| Crystal | Symmetry | Theory | Result |
|---|---|---|---|
| Ca2Zn4Ge3Si | P-4m2 | DFT (r2SCAN) | Ca 3d projected DOS at the Fermi level (states/eV per Ca atom) 0.13; Zn 3d projected DOS at the Fermi level (states/eV per Zn atom) 0.012; Ge 4s projected DOS at the Fermi level (states/eV per Ge atom) 0.025; Ge 4p projected DOS at the Fermi level (states/eV per Ge atom) 0.31; Si 3p projected DOS at the Fermi level (states/eV per Si atom) 0.28 |
| orthorhombic Y2Fe2RhIr2B4 | Fmmm, No. 69 | DFT (r2SCAN) | Y 4d projected DOS at the Fermi level (states/eV per Y atom) 0.48; Fe 3d projected DOS at the Fermi level (states/eV per Fe atom) 1.04; Rh 4d projected DOS at the Fermi level (states/eV per Rh atom) 0.35; Ir 5d projected DOS at the Fermi level (states/eV per Ir atom) 0.35; B 2p projected DOS at the Fermi level (states/eV per B atom) 0.20 |
| monoclinic Pd3S2 | C2/c, No. 15 | DFT (r2SCAN) | Pd 4d projected DOS at the Fermi level (states/eV per Pd atom) 0.41; S 3p projected DOS at the Fermi level (states/eV per S atom) 0.39 |
| tetragonal Zr2Ni9In | P4/mmm, No. 123 | DFT (r2SCAN) | Zr 4d projected DOS at the Fermi level (states/eV per Zr atom) 0.15; Ni 3d projected DOS at the Fermi level (states/eV per Ni atom) 0.53; In 5s projected DOS at the Fermi level (states/eV per In atom) 0.037; In 5p projected DOS at the Fermi level (states/eV per In atom) 0.092 |
| tetragonal Sr5GeSi2 | I4/mcm, No. 140 | DFT (r2SCAN) | Sr 4d projected DOS at the Fermi level (states/eV per Sr atom) 0.21; Ge 4s projected DOS at the Fermi level (states/eV per Ge atom) 0.005; Ge 4p projected DOS at the Fermi level (states/eV per Ge atom) 0.080; Si 3p projected DOS at the Fermi level (states/eV per Si atom) 0.39 |
| cubic HoIr | Pm-3m, No. 221 | DFT (r2SCAN) | Ho 5d projected DOS at the Fermi level (states/eV per Ho atom) 0.12; Ir 5d projected DOS at the Fermi level (states/eV per Ir atom) 0.34 |
| tetragonal CrCoAl5 | P4/mmm, No. 123 | DFT (r2SCAN) | Cr 3d projected DOS at the Fermi level (states/eV per Cr atom) 0.62; Co 3d projected DOS at the Fermi level (states/eV per Co atom) 0.62; Al 3p projected DOS at the Fermi level (states/eV per Al atom) 0.18 |
| Ca3Ag4Sn7 | C2/m | DFT (r2SCAN) | Ca 3d projected DOS at the Fermi level (states/eV per Ca atom) 0.25; Ag 4d projected DOS at the Fermi level (states/eV per Ag atom) 0.057; Sn 5s projected DOS at the Fermi level (states/eV per Sn atom) 0.066; Sn 5p projected DOS at the Fermi level (states/eV per Sn atom) 0.38 |
| orthorhombic MgSi | Cmcm, No. 63 | DFT (r2SCAN) | Si 3p projected DOS at the Fermi level (states/eV per Si atom) 0.26 |
| cubic MgRuIrSb | F-43m, No. 216 | DFT (r2SCAN) | Ru 4d projected DOS at the Fermi level (states/eV per Ru atom) 0.54; Ir 5d projected DOS at the Fermi level (states/eV per Ir atom) 0.31; Sb 5s projected DOS at the Fermi level (states/eV per Sb atom) 0.11; Sb 5p projected DOS at the Fermi level (states/eV per Sb atom) 0.068 |
| Fe3Co | P4/nmm | DFT (r2SCAN) | Fe 3d projected DOS at the Fermi level (states/eV per Fe atom) 0.36; Co 3d projected DOS at the Fermi level (states/eV per Co atom) 0.13 |
| hexagonal HfTa2 | P6_3/mmc, No. 194 | DFT (r2SCAN) | Hf 5d projected DOS at the Fermi level (states/eV per Hf atom) 1.95; Ta 5d projected DOS at the Fermi level (states/eV per Ta atom) 1.16 |
| Hf2PtCu3 | P4mm | DFT (r2SCAN) | Hf 5d projected DOS at the Fermi level (states/eV per Hf atom) 0.55; Pt 5d projected DOS at the Fermi level (states/eV per Pt atom) 0.13; Cu 3d projected DOS at the Fermi level (states/eV per Cu atom) 0.057 |
| monoclinic Ti2AsTe6 | C2/m, No. 12 | r2SCAN+rVV10 | Ti 3d projected DOS at the Fermi level (states/eV per Ti atom) 0.33; As 4s projected DOS at the Fermi level (states/eV per As atom) 0.082; As 4p projected DOS at the Fermi level (states/eV per As atom) 0.11; Te 5s projected DOS at the Fermi level (states/eV per Te atom) 0.005; Te 5p projected DOS at the Fermi level (states/eV per Te atom) 0.36 |
| trigonal BaLaAg2Sb2 | P-3m1, No. 164 | r2SCAN+rVV10 | Ba 5d projected DOS at the Fermi level (states/eV per Ba atom) 0.59; La 5d projected DOS at the Fermi level (states/eV per La atom) 1.48; La 4f projected DOS at the Fermi level (states/eV per La atom) 0.13; Ag 4d projected DOS at the Fermi level (states/eV per Ag atom) 0.035; Sb 5s projected DOS at the Fermi level (states/eV per Sb atom) 0.005; Sb 5p projected DOS at the Fermi level (states/eV per Sb atom) 0.13 |
| tetragonal LaNiGe3 | I4mm, No. 107 | DFT (r2SCAN) | La 5d projected DOS at the Fermi level (states/eV per La atom) 0.17; La 4f projected DOS at the Fermi level (states/eV per La atom) 0.083; Ni 3d projected DOS at the Fermi level (states/eV per Ni atom) 0.20; Ge 4s projected DOS at the Fermi level (states/eV per Ge atom) 0.035; Ge 4p projected DOS at the Fermi level (states/eV per Ge atom) 0.17 |
| monoclinic La4AgC | C2/c, No. 15 | DFT (r2SCAN) | La 5d projected DOS at the Fermi level (states/eV per La atom) 0.86; La 4f projected DOS at the Fermi level (states/eV per La atom) 0.092; Ag 4d projected DOS at the Fermi level (states/eV per Ag atom) 0.045; C 2p projected DOS at the Fermi level (states/eV per C atom) 0.16 |
| η-W3Fe3N | - | DFT (r2SCAN) | W 5d projected DOS at the Fermi level (states/eV per W atom) 0.83; Fe 3d projected DOS at the Fermi level (states/eV per Fe atom) 0.77; N 2p projected DOS at the Fermi level (states/eV per N atom) 0.10 |
| TiNbNi | Fmmm | DFT (r2SCAN) | Ti 3d projected DOS at the Fermi level (states/eV per Ti atom) 1.18; Nb 4d projected DOS at the Fermi level (states/eV per Nb atom) 0.71; Ni 3d projected DOS at the Fermi level (states/eV per Ni atom) 0.29 |
| orthorhombic La2Ni5Ga3 | Ibam, No. 72 | DFT (r2SCAN) | La 5d projected DOS at the Fermi level (states/eV per La atom) 0.63; La 4f projected DOS at the Fermi level (states/eV per La atom) 0.073; Ni 3d projected DOS at the Fermi level (states/eV per Ni atom) 0.63; Ga 4s projected DOS at the Fermi level (states/eV per Ga atom) 0.062; Ga 4p projected DOS at the Fermi level (states/eV per Ga atom) 0.47 |
| cubic Cr2SnTe4 | Fd-3m, No. 227 | r2SCAN+rVV10 | Cr 3d projected DOS at the Fermi level (states/eV per Cr atom) 0.74; Sn 5s projected DOS at the Fermi level (states/eV per Sn atom) 0.32; Sn 5p projected DOS at the Fermi level (states/eV per Sn atom) 0.35; Te 5s projected DOS at the Fermi level (states/eV per Te atom) 0.054; Te 5p projected DOS at the Fermi level (states/eV per Te atom) 0.41 |
| YFe4Al | F-43m | DFT (r2SCAN) | Y 4d projected DOS at the Fermi level (states/eV per Y atom) 0.75; Fe 3d projected DOS at the Fermi level (states/eV per Fe atom) 1.07; Al 3p projected DOS at the Fermi level (states/eV per Al atom) 0.56 |
| monoclinic K2Hg2Br5 | C2/m, No. 12 | r2SCAN+rVV10 | Hg 5d projected DOS at the Fermi level (states/eV per Hg atom) 0.002; Br 4p projected DOS at the Fermi level (states/eV per Br atom) 0.048 |
| tetragonal Ba2MgAu3Sb4 | P-4m2, No. 115 | r2SCAN+rVV10 | Ba 5d projected DOS at the Fermi level (states/eV per Ba atom) 0.080; Au 5d projected DOS at the Fermi level (states/eV per Au atom) 0.050; Sb 5s projected DOS at the Fermi level (states/eV per Sb atom) 0.025; Sb 5p projected DOS at the Fermi level (states/eV per Sb atom) 0.19 |